Computed values

## amorphous ZrO₂, point defect Br_{O}
HSE06 results
remark: this method failed its lab check; a learned potential made the glass; the carrier often lies away from the defect
CTL standard deviation across sites, (+1/-1), relative to E_VBM: 0.37 eV

## rhombohedral La₂Zn₁₇ (R-3m)
r²SCAN results
modulus of elasticity in shear: 59.7 GPa
tensile modulus: 146 GPa
transverse contraction ratio: 0.22
ρ: 7.46 g/cm3
inverse volume compressibility: 87.6 GPa
universal anisotropic index: 0.03

## Cs2SnBr5F (I4mm)
r2SCAN+rVV10 shifted to the HSE06 gap results
n⊥c (λ = 589 nm): 1.88
n (E ∥ c, λ = 589 nm): 1.83

## monoclinic MgBe₂Te₃ (Cc), at 600 K
r2SCAN+rVV10 results
single-grain lattice thermal conductivity κl (a axis, 100 nm grain): 4.2 W/m-K
grain-interior phonon thermal conductivity parallel to b at 100 nm grain size: 3.8 W/m-K
intragranular κ_lat along the c axis (grain size 100 nm): 4.2 W/m-K

## AgPaS3 (Pmc21)
r²SCAN results
atomic volume: 22 Å3/atom

## Fe3Ge (Fm-3m), neutral Ge vacancy, Ge-rich
r²SCAN results
remark: ends as Fe on Ge's site beside a vacancy of Fe
E_f: 0.5 eV

## orthorhombic Ni₃Sb₂ (Ibam)
r²SCAN results
real relative permittivity (n² − k²) at 633 nm: -4.3
ε2 at 633 nm: 22

## cubic Sr₃P₂ (Ia-3)
HSE06 results
calculated smallest valence-to-conduction band separation at the same k-point: 2.07 eV
calculated energy gap including spin-orbit interaction: 2.02 eV

## CaY2Cu6 (P6/mmm)
r²SCAN results
real relative permittivity (n² − k²) at 633 nm: -12
ε2 at 633 nm: 9.8

## monoclinic Na₂Ag₂HfSe₄ (C2/m)
r²SCAN results
distance to the convex hull: 73 meV atom⁻¹
atomization energy per atom: 3.70 eV/atom
ρ: 5.99 g/cm3
formation enthalpy with spin-orbit coupling: -0.992 eV/atom

## rhombohedral Sb₂Te₃, vanadium dopant on an antimony site
r2SCAN+rVV10 with HSE06 band edges results
remark: further charges may be stable
number of unpaired spins in charge state -1: 3

## Ca3Al2O6 (I4/mmm), N on O's site, site 4e at 0 0 0.3
r2SCAN with HSE06 band edges results
FWHM at room temperature of the luminescence from electron capture by a centre of charge 0: 0.69 eV

## orthorhombic Fe₄Os (Fmmm), double counting: fixed, kelvin: 600
r2SCAN+DMFT at 600 K with a fixed double counting results
smaller of the magnetic-ion shares of the valence and conduction band edge states in DMFT, taken as 0 when no gap exists or a wide band sets it: 0.00 %

## CmI2Br (C2/m)
r2SCAN+rVV10 results
valence band effective density of states Nv at room temperature: 4.7e+19 cm⁻³
valence-band separation Ev1 − Ev2 within the VBM spin channel: 0.25 eV

## orthorhombic MnF₂ (Pbcn)
r2SCAN+U results
valence-band separation Ev1 − Ev2 within the VBM spin channel: 0.00 eV

## C12H34N2Nd2O26P4 (P-1)
r2SCAN+rVV10 results
remark: 4f levels left out
calculated smallest valence-to-conduction band separation at the same k-point: 4.26 eV